Task: estimate the PBE result for MoWTaN [No. 129].
Answer: unit cell volume 107.2 Å³ and number of formula units Z 2

Task: estimate the PBEsol result for AlIn$_3$P$_3$As [No. 160].
Answer: cell volume V (hexagonal axes) 591.8 Å³, number of formula units Z 3 and volume per atom 24.66 Å³

Task: estimate the r²SCAN result for MoTiB$_2$ [No. 38].
Answer: cell volume 82.00 Å³, number of atoms in the cell 8 and volume per atom 10.25 Å³

Task: estimate the HSEsol result for Al$_3$Au$_6$Nb$_2$Ta [No. 65].
Answer: unit cell volume (24 atoms) 390.4 Å³ and volume per atom 16.27 Å³

Task: estimate the r²SCAN result for Sc5MgSi [Pbcm].
Answer: volume of the unit cell (28 atoms) 638.1 Å³

Q: What does PBE give for CrNbS2Cl4 [Fdd2]?
A: The cell volume (64 atoms) is 1572 Å³.

Q: What does PBEsol give for PtReSb [No. 216]?
A: The cell volume V (12 atoms) is 232.9 Å³.

Task: estimate the HSE06 result for InZn$_5$Rh$_4$La$_2$ [No. 65].
Answer: conventional cell volume 441.1 Å³ and number of formula units Z 2

Task: estimate the r²SCAN result for Si$_3$C$_2$Ge [No. 156].
Answer: cell volume V 78.60 Å³ and number of formula units Z 1

Q: What does HSE06+D3 give for stannite-type SnHgCu$_2$Te$_4$?
A: The volume of the conventional unit cell is 460.6 Å³ and the number of formula units Z is 2.

Q: What does r2SCAN+U give for NiSiO4 [Cm]?
A: The cell volume V is 1778 Å³, the number of formula units Z is 24 and the volume per atom is 12.35 Å³.

Task: estimate the PBEsol result for GaCu$_3$Cd$_2$ [No. 194].
Answer: cell volume V (12 atoms) 174.6 Å³ and volume per atom 14.55 Å³

Q: What does r²SCAN give for Ag$_2$CaS$_2$ [No. 164]?
A: The unit-cell volume (5 atoms) is 103.7 Å³.

Q: What does SevenNet-l3i5 (machine-learned potential) give for RuCo$_3$Si$_4$ [No. 146]?
A: The unit cell volume (hexagonal axes) is 276.3 Å³, the number of formula units Z is 3 and the volume per atom is 11.51 Å³.

Task: estimate the HISS+SOC result for W$_2$CuCoP$_4$ [No. 164].
Answer: unit cell volume (8 atoms) 108.6 Å³

Task: estimate the HSE06 result for Al$_6$CuRu$_2$ [No. 15].
Answer: volume of the conventional unit cell 592.9 Å³, number of atoms in the cell 36 and volume per atom 16.47 Å³

Task: estimate the RPBE result for rock-salt ScN.
Answer: conventional cell volume (Z = 4) 94.33 Å³ and volume per atom 11.79 Å³

Q: What does PBEsol give for GaIn$_3$Te$_3$Se [No. 71]?
A: The cell volume V is 432.8 Å³, the number of formula units Z is 2 and the volume per atom is 27.05 Å³.

Task: estimate the MACE-MPA-0 (machine-learned potential) result for Ca$_2$GeAs$_2$ [No. 36].
Answer: unit cell volume (Z = 4) 493.9 Å³

Q: What does AM05 give for ordered InGa$_{0.5}$Al$_{0.5}$Sb$_{0.5}$As$_{2.5}$ [No. 8]?
A: The conventional cell volume (20 atoms) is 532.5 Å³ and the volume per atom is 26.63 Å³.

Task: estimate the HSE06+D3(BJ) result for TaSe$_2$ [No. 166].
Answer: volume of the conventional unit cell (hexagonal axes) 367.8 Å³ and number of formula units Z 6

Q: What does r²SCAN give for Al$_2$SeS$_2$ [No. 9]?
A: The volume of the unit cell is 460.9 Å³, the number of formula units Z is 4 and the volume per atom is 23.04 Å³.

Q: What does HSEsol give for Ta$_3$K$_2$Br$_9$ [No. 12]?
A: The unit cell volume is 1659 Å³ and the number of atoms in the cell is 56.

Task: estimate the LDA result for BaAg5 [P6/mmm].
Answer: cell volume V (Z = 1) 124.8 Å³

Q: What does PBEsol give for Sn$_8$PdRu [No. 120]?
A: The unit cell volume is 917.0 Å³ and the number of formula units Z is 4.

Q: What does r2SCAN+D3(BJ) give for ordered SrCaMgSbAs$_{0.5}$P$_{0.5}$ [No. 8]?
A: The unit cell volume (20 atoms) is 560.9 Å³ and the volume per atom is 28.04 Å³.

Q: What does r2SCANh give for dolomite-type Mg$_{0.5}$Cd$_{0.5}$CO$_3$ [No. 148]?
A: The volume of the unit cell (hexagonal axes) is 306.9 Å³ and the number of atoms in the cell is 30.

Q: What does r²SCAN give for MnSi$_3$P$_5$ [No. 1]?
A: The volume of the unit cell is 142.1 Å³ and the number of atoms in the cell is 9.

Task: estimate the PET-MAD-S 1.6 (machine-learned potential) result for ordered AgAl$_{0.5}$Ga$_{0.5}$S$_{0.5}$Se$_{1.5}$ [No. 1].
Answer: unit cell volume (8 atoms) 190.0 Å³

Q: What does r²SCAN give for YTl$_2$KF$_6$ [No. 225]?
A: The unit cell volume (Z = 4) is 799.2 Å³.

Task: estimate the PBEsol result for ordered In$_{0.5}$Al$_{0.5}$N [No. 33].
Answer: cell volume V (16 atoms) 203.4 Å³

Q: What does PBEsol give for Ni$_2$CaSi$_2$ [No. 139]?
A: The cell volume (Z = 2) is 148.9 Å³.